Formula  Space group  Functional  Result
Ba2 F7 In1  #14  PET-MAD, harmonic, at constant volume, on a structure that the potential relaxed and DFT didn't  MLIP harmonic C_V(298 K) 223 J/(mol K)
Ag1 Ga5 Se8  #5  DFT (r2SCAN)  vibrational contribution to the entropy at 50 K 77 J/(mol K); vibrational contribution to the entropy at 100 K 200 J/(mol K); vibrational contribution to the entropy at 200 K 392 J/(mol K); vibrational contribution to the entropy at 298 K 521 J/(mol K); vibrational contribution to the entropy at 600 K 757 J/(mol K); vibrational contribution to the entropy at 1000 K 934 J/(mol K)
Ba2TiOF6  Cc  DFT (r2SCAN)  vibrational contribution to the entropy at 50 K 27 J/(mol K); vibrational contribution to the entropy at 100 K 87 J/(mol K); vibrational contribution to the entropy at 200 K 195 J/(mol K); vibrational contribution to the entropy at 298 K 276 J/(mol K); vibrational contribution to the entropy at 600 K 436 J/(mol K); vibrational contribution to the entropy at 1000 K 560 J/(mol K)
Mn1 O6 Sm2 Ti1  #14  r2SCAN+U  isochoric heat capacity C_V at T = 50 K 33 J/(mol K); isochoric heat capacity C_V at T = 100 K 85 J/(mol K); isochoric heat capacity C_V at T = 200 K 162 J/(mol K); isochoric heat capacity C_V at T = 298 K 200 J/(mol K); isochoric heat capacity C_V at T = 600 K 235 J/(mol K); isochoric heat capacity C_V at T = 1000 K 244 J/(mol K)